First-principles data

PbFCl-type neodymium oxychloride | DFT (r2SCAN) | Froehlich coupling parameter of the electron polaron 2.25 | E<sub>b</sub> (electron polaron) 102 meV | electron polaron effective mass 0.80 m_0 | average longitudinal optical (LO) phonon energy 44 meV
CdBeS<sub>2</sub> (I-42d) | DFT (r2SCAN) | Froehlich coupling parameter of the electron polaron 0.729 | E<sub>b</sub> (electron polaron) 32 meV | electron polaron effective mass 0.32 m_0 | Fröhlich α (holes) 1.14 | polaron binding energy E<sub>p</sub> (holes) 51 meV
foordite tin niobate | DFT (r2SCAN) | Froehlich coupling parameter of the electron polaron 3.26 | E<sub>b</sub> (electron polaron) 221 meV | Fröhlich α (holes) 2.59 | polaron binding energy E<sub>p</sub> (holes) 178 meV | polaron-renormalized hole effective mass 2.4 m_0
BaYCuSeS<sub>2</sub> (Cmcm) | DFT (r2SCAN) | Froehlich coupling parameter of the electron polaron 1.90 | E<sub>b</sub> (electron polaron) 52 meV | electron polaron effective mass 0.98 m_0 | Fröhlich α (holes) 2.09 | polaron binding energy E<sub>p</sub> (holes) 57 meV | polaron-renormalized hole effective mass 1.2 m_0
Bi<sub>2</sub>In<sub>4</sub>S<sub>9</sub> (P2<sub>1</sub>/m) | r2SCAN+rVV10 and r2SCAN | Froehlich coupling parameter of the electron polaron 1.27 | E<sub>b</sub> (electron polaron) 32 meV | electron polaron effective mass 0.43 m_0 | Fröhlich α (holes) 2.69 | polaron binding energy E<sub>p</sub> (holes) 71 meV | polaron-renormalized hole effective mass 2.8 m_0
VFe<sub>4</sub>AlSi<sub>2</sub> (R-3m) | DFT (r2SCAN) | Froehlich coupling parameter of the electron polaron 0.461 | E<sub>b</sub> (electron polaron) 25 meV | Fröhlich α (holes) 0.206 | polaron binding energy E<sub>p</sub> (holes) 11 meV | polaron-renormalized hole effective mass 0.68 m_0 | average longitudinal optical (LO) phonon energy 54 meV
tungsten(VI) oxide (P2<sub>1</sub>/c) | DFT (r2SCAN) | Froehlich coupling parameter of the electron polaron 1.74 | E<sub>b</sub> (electron polaron) 137 meV | average longitudinal optical (LO) phonon energy 78 meV
Ca<sub>2</sub>Ge<sub>3</sub>O<sub>8</sub> (C2/m) | DFT (r2SCAN) | Froehlich coupling parameter of the electron polaron 1.67 | E<sub>b</sub> (electron polaron) 129 meV | electron polaron effective mass 0.54 m_0 | average longitudinal optical (LO) phonon energy 76 meV